DFT results

crystal, space group, theory, total spin moment [μB/formula unit]
trigonal AsCaIMg, "P3̄m1, #164", hybrid DFT (HSE06), 0.00